Q: What does DFT-PBE give for hexagonal GeO₂?
A: The volume of the unit cell (Z = 3) is 129.4 Å³.

Task: estimate the r2SCAN+D4 result for AgAlSeS (No. 24).
Answer: cell volume V (Z = 4) 360.5 Å³

Task: estimate the r2SCAN+SOC result for WMoIrAl (No. 47).
Answer: cell volume V (4 atoms) 59.33 Å³

Q: What does DFT-PBEsol give for Ti2MoAu (Ama2)?
A: The conventional cell volume is 252.6 Å³ and the number of formula units Z is 4.

Q: What does r2SCAN+U+rVV10 give for VO₂F (No. 9)?
A: The conventional cell volume is 184.8 Å³, the number of formula units Z is 4 and the volume per atom is 11.55 Å³.

Task: estimate the DFT-PBEsol result for Co₂Ni₃ (No. 12).
Answer: unit cell volume 103.9 Å³ and number of formula units Z 2

Task: estimate the r2SCANh result for NaCaBe₂(BO₃)₂F (No. 9).
Answer: volume of the conventional unit cell 521.0 Å³ and number of atoms in the cell 52

Q: What does r2SCAN+rVV10 give for Rb2NaHoF6 (Fm-3m)?
A: The unit cell volume (40 atoms) is 667.2 Å³.